* Li₂CdO₂ (P-3m1, No. 164): DFT-HSE06 cell volume per atom 10.1 Å3/atom
* Ba₁₆O₁₅(O₂) (I4/mmm, No. 139), spin polarisation off: DFT-r2SCAN cell volume per atom 21.0 Å3/atom